First-principles data

IrMo (#62), [001] axis strained uniaxially by -3% / DFT-r2SCAN / first-shell Ir bond distance (max.) 2.810 Å / mean transverse strain ε$_{trans}$ 0.886 %